orthorhombic ZrPd4Pt (space group #65)
functional: r²SCAN
C_abs/V of a small sphere in water (400–700 nm): 11 μm²/μm³
C_abs/V of a small sphere in water (700–1350 nm): 4.5 μm²/μm³

orthorhombic Cd3Be2S5 (space group #44)
functional: PET-OMat-S (machine-learned potential)
atomic volume: 20.7 A^3/atom

trigonal Mg6V2O9 (space group #162)
functional: r2SCAN+U
mass density: 3.94 g/cc
energy relative to competing phases: 56 meV/atom

orthorhombic Y2Al2Ge (space group #63)
functional: r²SCAN
elastic constant C44: 57.1 GPa
elastic constant C55: 74.8 GPa
elastic constant C66: 53.7 GPa

rhombohedral SnBiAs2 (space group #166)
functional: r2SCAN+rVV10
density of electronic states at ε_F: 0.43 per eV per atom

Fe4CoIr (space group C2/m)
functional: r²SCAN
electric field gradient (EFG) V_zz at cobalt nuclei: -0.36 ×10²¹ V/m²
absolute value of the nuclear quadrupole coupling constant of cobalt: 3.69 MHz
frequency of the uppermost Co NQR line: 0.764 MHz

tetragonal Ag4ZnSn (space group #123)
functional: r²SCAN
atomic volume: 18.1 A^3/atom

rhombohedral Pt3Zn (space group #166)
functional: r²SCAN
mass density: 18.23 g/cc
atomization energy per atom: 4.91 eV per atom
Fermi-level density of states: 0.77 per eV per atom

triclinic Cs2Hg3Ge2S8 (space group #2), free carriers (electrons)
functional: HSE06 + SOC
Seebeck coefficient at 600 K and a carrier concentration of 1e+18 cm⁻³: -461 μV K⁻¹
Seebeck coefficient at 600 K and a carrier concentration of 1e+19 cm⁻³: -268 μV K⁻¹
Seebeck coefficient at 600 K and a carrier concentration of 1e+20 cm⁻³: -114 μV K⁻¹
Seebeck coefficient at 600 K and a carrier concentration of 1e+21 cm⁻³: -52 μV K⁻¹

trigonal Fe3Ru3Ag (space group #156)
functional: r²SCAN
atomic volume: 13.6 A^3/atom

tetragonal Sc2Cu4As5 (space group #139)
functional: r²SCAN
reflectance dip wavelength: 500 nm
dip reflectance: 43 %

amorphous Sn8Te85S7
functional: r2SCAN with HSE06's shift
remark: a learned potential made the glass
refractive index n at λ = 1550 nm: 5.283

spinel cadmium indium sulfide
functional: r²SCAN
E_hull: 0.0 meV/atom
atomization energy per atom: 3.34 eV per atom
mass density: 4.80 g/cc
experimental value: density 5 g/cm³

tetragonal RhPt2Cu4Ni (space group #139)
functional: r²SCAN
mean density of states in a window of roughly ±0.2 eV centred on E_F: 1.298 states/eV per atom

tetragonal BaBe2Sb2 (space group #139)
functional: r²SCAN
atomic volume: 24.5 A^3/atom

MnAg3 (space group I4/mmm)
functional: MACE-MPA-0 (machine-learned potential)
remark: not the ground state
G_H: 30.25 GPa
Hill-averaged Young's modulus: 81.42 GPa
C11: 107.5 GPa
C12: 75.15 GPa
C13: 79.32 GPa
C33: 110.7 GPa

KTlNiCl6 (space group P-31c)
functional: r2SCAN+U+rVV10
conduction-band effective mass: 1.90 m_e

RbSmS2 (space group R-3m)
functional: r2SCAN+rVV10 and r2SCAN
Fröhlich coupling constant α for electrons: 2.04
E_b (electron polaron): 71 meV
polaronic electron mass: 0.84 m_e
Fröhlich electron-phonon coupling parameter for holes: 2.46
hole polaron stabilization energy: 86 meV
polaron mass for holes: 1.4 m_e

Ba3Cr2TaO9 (space group Ama2)
functional: r2SCAN+U
Curie-Weiss temperature θ_CW: 327 K

cubic TiFeRhGa (space group #216)
functional: r²SCAN
mean Ti Bader volume: 9.1 Å3
mean Fe Bader volume: 13.1 Å3
mean Rh Bader volume: 18.0 Å3
mean Ga Bader volume: 12.3 Å3

Ca3Ni2Sn2 (space group Pbcm)
functional: r²SCAN
Drude plasma frequency: 1.79 eV
Fermi-surface rms average of v_F: 2.50 ×10⁵ m/s
ρλ: 42.7 ×10⁻¹⁶ Ω m²
min. plasma freq.: 0.93 eV
Drude plasma energy (maximum over directions): 2.58 eV
electrical resistivity times electron mean free path (ρ·λ) for transport along the best axis: 23.1 ×10⁻¹⁶ Ω m²

tetragonal RaRu2As2 (space group #139)
functional: r²SCAN
DOS at the Fermi level (SOC included): 0.35 per eV per atom

orthorhombic Cs2IrOCl5 (space group #63), Se on the O site, 1 in 4
functional: LDA
total magnetization of the cell: 6 μB
maximum spin magnetic moment on a single atom: 0.906 μB

tetragonal Sc4MoAl3 (space group #139)
functional: r²SCAN
unscreened intraband plasma energy: 2.72 eV
ħω of the lowest plasmon: 14.59 eV
solar-weighted absorptance of an optically thick sample: 46 %
visible light transmission (VLT) through a 10 nm film: 20 %
width of the hyperbolic frequency range: 0.00 eV
mean ε2 over 800–2500 nm (interband only, no Drude term): 31